Simulation summary

tetragonal PZT 50/50 in I4mm, no. 107, Pb 4f7/2 photoelectron line | HSE06 | binding energy from the valence band top: 135.09 eV
YAG (YAG), O 1s photoelectron line | HSE06 | binding energy from the valence band top: 526.58 eV
pseudowollastonite-type strontium metasilicate, Sr 3d photoelectron line, reference: strontium, in space group 225 | r2SCAN | binding energy from the valence band top: 131.09 eV | binding energy shift: -3.11 eV | initial state part of the shift: -5.38 eV | screening part of the shift: 2.27 eV
BaLa2PtO5 in P4/mbm, O 1s core level | HSE06 | binding energy from the valence band top: 527.40 eV
orthorhombic cadmium diphosphide in Pna2$_1$, no. 33, Cd 3d photoelectron line, reference: cadmium, in space group 194 | r2SCAN | binding energy from the valence band top: 404.49 eV | binding energy shift: -0.71 eV | initial state part of the shift: -1.31 eV | screening part of the shift: 0.59 eV
monoclinic CdCu$_2$SiSe$_2$S$_2$ in C2, no. 5, S 2p photoelectron line, reference: 2H-TaS2, in space group 194 | r2SCAN | binding energy from the valence band top: 162.34 eV | binding energy shift: 1.53 eV | initial state part of the shift: 0.93 eV | screening part of the shift: 0.59 eV
trigonal Mg$_2$CaAs$_2$ in P$\bar{3}$m1, no. 164, Ca 2p photoelectron line, reference: calcium, in space group 225 | r2SCAN | binding energy from the valence band top: 345.93 eV | binding energy shift: -0.27 eV | initial state part of the shift: -1.50 eV | screening part of the shift: 1.23 eV
orthorhombic SnSr$_2$Se$_3$F$_2$ in Pnma, no. 62, Sr 3d photoelectron line, reference: strontium, in space group 225 | r2SCAN | binding energy from the valence band top: 132.73 eV | binding energy shift: -1.47 eV | initial state part of the shift: -3.06 eV | screening part of the shift: 1.58 eV
Li4TaNb3O12 in R3, O 1s core level | HSE06 | binding energy from the valence band top: 526.15 eV
rhombohedral SnGe$_7$Te$_8$ in R3m, no. 160, Te 3d5/2 photoelectron line | HSE06 | binding energy from the valence band top: 569.85 eV
orthorhombic copper metasilicate in Pmma, no. 51, Si 2p photoelectron line, reference: silicon, in space group 227 | r2SCAN | binding energy from the valence band top: 101.01 eV | binding energy shift: 2.22 eV | initial state part of the shift: 0.16 eV | screening part of the shift: 2.06 eV
monoclinic Al$_7$GaN$_8$ in Cm, no. 8, Ga 2p photoelectron line, reference: gallium, in space group 64 | r2SCAN | binding energy from the valence band top: 1115.22 eV | binding energy shift: -1.18 eV | initial state part of the shift: -2.80 eV | screening part of the shift: 1.63 eV
CsNaSnO3 in Cmcm, Cs 3d core level, reference: caesium, in space group 229 | r2SCAN | binding energy from the valence band top: 723.27 eV | binding energy shift: -3.33 eV | initial state part of the shift: -4.52 eV | screening part of the shift: 1.19 eV
4H-ZnS in P63mc, S 2p core level, reference: 2H-TaS2, in space group 194 | r2SCAN | binding energy from the valence band top: 161.03 eV | binding energy shift: 0.22 eV | initial state part of the shift: -0.59 eV | screening part of the shift: 0.81 eV
Ag2GaAlO4 in P-3m1, Ga 2p core level, reference: gallium, in space group 64 | r2SCAN | binding energy from the valence band top: 1115.86 eV | binding energy shift: -0.54 eV | initial state part of the shift: -2.45 eV | screening part of the shift: 1.91 eV
trigonal In$_2$Mg$_2$Se$_5$ in P$\bar{3}$m1, no. 164, In 3d photoelectron line, reference: indium, in space group 139 | r2SCAN | binding energy from the valence band top: 444.47 eV | binding energy shift: 0.57 eV | initial state part of the shift: -0.32 eV | screening part of the shift: 0.89 eV
tetragonal Ti$_4$Sr$_3$BaO$_{12}$ in I4mm, no. 107, Sr 3d5/2 photoelectron line | HSE06 | binding energy from the valence band top: 129.78 eV
Ga8As7P in F-43m, Ga 2p core level, reference: gallium, in space group 64 | r2SCAN | binding energy from the valence band top: 1116.67 eV | binding energy shift: 0.27 eV | initial state part of the shift: -0.33 eV | screening part of the shift: 0.59 eV
skutterudite IrP3 in Im-3, P 2p core level, reference: CoP, in space group 62 | r2SCAN | binding energy from the valence band top: 130.10 eV | binding energy shift: 0.60 eV | initial state part of the shift: 0.21 eV | screening part of the shift: 0.39 eV
chalcopyrite cadmium germanium arsenide, Ge 3d5/2 photoelectron line | HSE06 | binding energy from the valence band top: 29.39 eV
rhombohedral W$_2$Ba$_3$O$_9$ in R$\bar{3}$c, no. 167, Ba 3d photoelectron line, reference: barium, in space group 229 | r2SCAN | binding energy from the valence band top: 778.37 eV | binding energy shift: -2.13 eV | initial state part of the shift: -4.16 eV | screening part of the shift: 2.03 eV
hexagonal boron nitride, B 1s photoelectron line | HSE06 | binding energy from the valence band top: 187.64 eV